Calculated properties

HfSeSi in P4/nmm, No. 129 | r²SCAN+SOC (remark: The undoped crystal's own electrons and holes change the coefficient by 10 μV/K or more up to 10²¹ per cm³ at 300 K, up to 10²¹ at 600 K and up to 10²¹ at 900 K, and the second set's often at heavier doping and lower temperature too. Those values, of which some even have their sign reversed, hang on the overlap, and on giving electrons and holes the same relaxation time. r2SCAN can close a real gap. HSE06 gives these bands no gap) | electrical conductivity per relaxation time σ/τ of the undoped material at room temperature: 230 ×10¹⁸ per Ω m s | electrical conductivity per relaxation time σ/τ of the undoped material at 600 K: 230 ×10¹⁸ per Ω m s | electrical conductivity per relaxation time σ/τ of the undoped material at 900 K: 230 ×10¹⁸ per Ω m s
Y4N2Te2S in C2/m | r²SCAN+SOC (remark: The undoped crystal's own electrons and holes change the coefficient by 10 μV/K or more up to 10¹⁸ per cm³ at 900 K, and the second set's often at heavier doping and lower temperature too. Those values hang on the gap, and on giving electrons and holes the same relaxation time. r2SCAN usually makes a gap too narrow. HSE06 gives these bands a gap of 1.51 eV) | intrinsic electrical conductivity in the most conductive direction divided by the relaxation time at 600 K: 0.00039 ×10¹⁸ per Ω m s | intrinsic electrical conductivity in the most conductive direction divided by the relaxation time at 900 K: 0.024 ×10¹⁸ per Ω m s | undoped σ/τ along the second-best conducting axis at 600 K: 8.6e-05 ×10¹⁸ per Ω m s | undoped σ/τ along the second-best conducting axis at 900 K: 0.0046 ×10¹⁸ per Ω m s | undoped electrical conductivity over relaxation time along the third principal axis at 600 K: 2.4e-05 ×10¹⁸ per Ω m s | undoped electrical conductivity over relaxation time along the third principal axis at 900 K: 0.0022 ×10¹⁸ per Ω m s
AgS₃Ta in Cmcm, No. 63 | HSE06+SOC | intrinsic c-axis conductivity per unit relaxation time (σc/τ) at room temperature: 0.00073 ×10¹⁸ per Ω m s | intrinsic c-axis conductivity per unit relaxation time (σc/τ) at T = 600 K: 0.10 ×10¹⁸ per Ω m s | intrinsic c-axis conductivity per unit relaxation time (σc/τ) at T = 900 K: 0.67 ×10¹⁸ per Ω m s
CaAs in P-62m | r²SCAN+SOC (remark: The undoped crystal's own electrons and holes change the coefficient by 10 μV/K or more up to 10¹⁹ per cm³ at 300 K, up to 10²⁰ at 600 K and up to 10²⁰ at 900 K, and the second set's often at heavier doping and lower temperature too. Those values, of which some even have their sign reversed, hang on the gap, and on giving electrons and holes the same relaxation time. r2SCAN can close a real gap. HSE06 gives these bands a gap of 0.27 eV) | σa/τ (undoped, 300 K): 0.50 ×10¹⁸ per Ω m s | σa/τ (undoped, 600 K): 1.4 ×10¹⁸ per Ω m s | σa/τ (undoped, 900 K): 2.7 ×10¹⁸ per Ω m s | intrinsic c-axis conductivity per unit relaxation time (σc/τ) at room temperature: 4.1 ×10¹⁸ per Ω m s | intrinsic c-axis conductivity per unit relaxation time (σc/τ) at T = 600 K: 13 ×10¹⁸ per Ω m s | intrinsic c-axis conductivity per unit relaxation time (σc/τ) at T = 900 K: 26 ×10¹⁸ per Ω m s
HgNa₂Pb in F4̄3m, No. 216 | r²SCAN+SOC (remark: The undoped crystal's own electrons and holes change the coefficient by 10 μV/K or more up to 10²⁰ per cm³ at 300 K, up to 10²¹ at 600 K and up to 10²¹ at 900 K, and the second set's often at heavier doping and lower temperature too. Those values, of which some even have their sign reversed, hang on the overlap, and on giving electrons and holes the same relaxation time. r2SCAN can close a real gap. HSE06 gives these bands no gap) | electrical conductivity per relaxation time σ/τ of the undoped material at room temperature: 79 ×10¹⁸ per Ω m s | electrical conductivity per relaxation time σ/τ of the undoped material at 600 K: 81 ×10¹⁸ per Ω m s | electrical conductivity per relaxation time σ/τ of the undoped material at 900 K: 83 ×10¹⁸ per Ω m s
Sr3Al2Sn2 in Immm | r²SCAN+SOC (remark: The undoped crystal's own electrons and holes change the coefficient by 10 μV/K or more up to 10²¹ per cm³ at 300 K, up to 10²¹ at 600 K and up to 10²¹ at 900 K, and the second set's often at heavier doping and lower temperature too. Those values, of which some even have their sign reversed, hang on the overlap, and on giving electrons and holes the same relaxation time. r2SCAN can close a real gap. HSE06 gives these bands no gap) | electrical conductivity per relaxation time σ/τ of the undoped material at room temperature: 110 ×10¹⁸ per Ω m s | electrical conductivity per relaxation time σ/τ of the undoped material at 600 K: 110 ×10¹⁸ per Ω m s | electrical conductivity per relaxation time σ/τ of the undoped material at 900 K: 110 ×10¹⁸ per Ω m s
BiSe₂ in C2/m, No. 12 | r²SCAN+SOC (remark: The undoped crystal's own electrons and holes change the coefficient by 10 μV/K or more up to 10¹⁹ per cm³ at 600 K and up to 10²⁰ at 900 K, and the second set's often at heavier doping and lower temperature too. Those values, of which some even have their sign reversed, hang on the gap, and on giving electrons and holes the same relaxation time. r2SCAN usually makes a gap too narrow. HSE06 gives these bands a gap of 0.45 eV) | intrinsic electrical conductivity in the most conductive direction divided by the relaxation time at room temperature: 0.010 ×10¹⁸ per Ω m s | intrinsic electrical conductivity in the most conductive direction divided by the relaxation time at 600 K: 0.49 ×10¹⁸ per Ω m s | intrinsic electrical conductivity in the most conductive direction divided by the relaxation time at 900 K: 2.1 ×10¹⁸ per Ω m s | undoped σ/τ along the second-best conducting axis at room temperature: 0.0062 ×10¹⁸ per Ω m s | undoped σ/τ along the second-best conducting axis at 600 K: 0.35 ×10¹⁸ per Ω m s | undoped σ/τ along the second-best conducting axis at 900 K: 1.7 ×10¹⁸ per Ω m s
Cd4ZnTe5 in R3m | HSE06+SOC | σa/τ (undoped, 900 K): 0.0014 ×10¹⁸ per Ω m s
GeScSe₃ in Cmc2₁, No. 36 | r²SCAN+SOC (remark: The undoped crystal's own electrons and holes change the coefficient by 10 μV/K or more up to 10²¹ per cm³ at 300 K, up to 10²¹ at 600 K and up to 10²¹ at 900 K, and the second set's often at heavier doping and lower temperature too. Those values, of which some even have their sign reversed, hang on the overlap, and on giving electrons and holes the same relaxation time. r2SCAN can close a real gap. HSE06 gives these bands no gap) | electrical conductivity per relaxation time σ/τ of the undoped material at room temperature: 110 ×10¹⁸ per Ω m s | electrical conductivity per relaxation time σ/τ of the undoped material at 600 K: 110 ×10¹⁸ per Ω m s | electrical conductivity per relaxation time σ/τ of the undoped material at 900 K: 110 ×10¹⁸ per Ω m s
ErS₂Tl in R3̄m, No. 166 | r²SCAN+SOC | electrical conductivity per relaxation time σ/τ of the undoped material at 900 K: 0.00065 ×10¹⁸ per Ω m s
HgSnYb in P6₃mc, No. 186 | r²SCAN+SOC (remark: The undoped crystal's own electrons and holes change the coefficient by 10 μV/K or more up to 10²¹ per cm³ at 300 K, up to 10²¹ at 600 K and up to 10²¹ at 900 K, and the second set's often at heavier doping and lower temperature too. Those values, of which some even have their sign reversed, hang on the overlap, and on giving electrons and holes the same relaxation time. r2SCAN can close a real gap) | σa/τ (undoped, 300 K): 98 ×10¹⁸ per Ω m s | σa/τ (undoped, 600 K): 150 ×10¹⁸ per Ω m s | σa/τ (undoped, 900 K): 200 ×10¹⁸ per Ω m s | intrinsic c-axis conductivity per unit relaxation time (σc/τ) at room temperature: 33 ×10¹⁸ per Ω m s | intrinsic c-axis conductivity per unit relaxation time (σc/τ) at T = 600 K: 49 ×10¹⁸ per Ω m s | intrinsic c-axis conductivity per unit relaxation time (σc/τ) at T = 900 K: 70 ×10¹⁸ per Ω m s
OTl₂ in R3̄m, No. 166 | HSE06+SOC | σa/τ (undoped, 600 K): 0.0058 ×10¹⁸ per Ω m s | σa/τ (undoped, 900 K): 0.17 ×10¹⁸ per Ω m s | intrinsic c-axis conductivity per unit relaxation time (σc/τ) at T = 600 K: 0.0034 ×10¹⁸ per Ω m s | intrinsic c-axis conductivity per unit relaxation time (σc/τ) at T = 900 K: 0.10 ×10¹⁸ per Ω m s
Ta2PdSe6 in C2/m | r²SCAN+SOC (remark: The undoped crystal's own electrons and holes change the coefficient by 10 μV/K or more up to 10²⁰ per cm³ at 300 K, up to 10²⁰ at 600 K and up to 10²¹ at 900 K, and the second set's often at heavier doping and lower temperature too. Those values, of which some even have their sign reversed, hang on the overlap, and on giving electrons and holes the same relaxation time. r2SCAN can close a real gap) | electrical conductivity per relaxation time σ/τ of the undoped material at room temperature: 49 ×10¹⁸ per Ω m s | electrical conductivity per relaxation time σ/τ of the undoped material at 600 K: 50 ×10¹⁸ per Ω m s | electrical conductivity per relaxation time σ/τ of the undoped material at 900 K: 52 ×10¹⁸ per Ω m s
AuGaO2 in R-3m | HSE06+SOC | electrical conductivity per relaxation time σ/τ of the undoped material at 600 K: 0.00087 ×10¹⁸ per Ω m s | electrical conductivity per relaxation time σ/τ of the undoped material at 900 K: 0.034 ×10¹⁸ per Ω m s
Cd₂HgMgSe₄ in I4̄2m, No. 121 | r²SCAN+SOC (remark: The undoped crystal's own electrons and holes change the coefficient by 10 μV/K or more up to 10¹⁸ per cm³ at 900 K, and the second set's often at heavier doping and lower temperature too. Those values hang on the gap, and on giving electrons and holes the same relaxation time. r2SCAN usually makes a gap too narrow. HSE06 gives these bands a gap of 1.50 eV) | electrical conductivity per relaxation time σ/τ of the undoped material at 600 K: 0.00015 ×10¹⁸ per Ω m s | electrical conductivity per relaxation time σ/τ of the undoped material at 900 K: 0.0087 ×10¹⁸ per Ω m s
AgInTe₂ in Pna2₁, No. 33 | r²SCAN+SOC (remark: The undoped crystal's own electrons and holes change the coefficient by 10 μV/K or more up to 10¹⁸ per cm³ at 600 K and up to 10¹⁹ at 900 K, and the second set's often at heavier doping and lower temperature too. Those values, of which some even have their sign reversed, hang on the gap, and on giving electrons and holes the same relaxation time. r2SCAN usually makes a gap too narrow. HSE06 gives these bands a gap of 0.85 eV) | intrinsic c-axis conductivity per unit relaxation time (σc/τ) at room temperature: 7.9e-05 ×10¹⁸ per Ω m s | intrinsic c-axis conductivity per unit relaxation time (σc/τ) at T = 600 K: 0.026 ×10¹⁸ per Ω m s | intrinsic c-axis conductivity per unit relaxation time (σc/τ) at T = 900 K: 0.22 ×10¹⁸ per Ω m s